Calculations on C15H14BrN3O4 in #4 with r2SCAN+rVV10 shifted to the HSE06 gap yield an energy at which direct absorption first reaches 1 per micrometre of 3.36 eV, a calculated onset–gap separation (E_onset − E_gap) of 0.01 eV, an energy at which direct absorption first reaches 10 per micrometre of 3.43 eV, a coefficient of direct absorption for 589 nm light of 0.00 per μm and a limiting efficiency of a 0.5-micrometre-thick solar cell based on the direct absorption spectrum of 1.5 %.